Calculated properties

At the hybrid DFT (HSE06) level, orthorhombic sulfur shows a calculated VBM–CBM gap of 3.00 eV. In the lab, S (Fddd) shows a band gap of 2.65 eV (direct).

At the hybrid DFT (HSE06) level, Pr3TiSb5 (space group P63/mcm) (remark: 4f levels left out) shows a calculated VBM–CBM gap of 0.00 eV.

According to HSE06+D3(BJ), Mo4ReS9Te (space group Cm) (-2.4% biaxial strain in the (001) plane) has a calculated VBM–CBM gap of 0.00 eV.

According to HSEsol, SrPtGa3 (space group Cmcm) has a calculated VBM–CBM gap of 0.00 eV.

According to hybrid DFT (HSE06), SrHoAgTe3 (space group P21/m) (remark: 4f levels left out) has a calculated VBM–CBM gap of 1.22 eV.

According to DFT (r2SCAN), LaPdF7 (space group P21/c) has a calculated VBM–CBM gap of 2.55 eV.

According to hybrid DFT (HSE06), SrTaTeO6 (space group P-31c) has a calculated VBM–CBM gap of 0.00 eV.

At the hybrid DFT (HSE06) level, Fe-langasite Ba3Fe3TaSi2O14 shows a calculated VBM–CBM gap of 4.10 eV.

According to hybrid DFT (HSE06), NiAl6TiO12 (space group P-1) has a calculated VBM–CBM gap of 4.18 eV.

At the SOGGA level, ordered In0.25Ga0.75P0.75Sb0.25 (space group R3m) (lattice parameters set to InAl3P3Sb values) shows a calculated VBM–CBM gap of 0.00 eV.

According to hybrid DFT (HSE06), SrAg2Au4 (space group I4/mmm) has a calculated VBM–CBM gap of 0.00 eV.

According to hybrid DFT (HSE06), BNbO4 (space group F-43m) has a calculated VBM–CBM gap of 6.19 eV.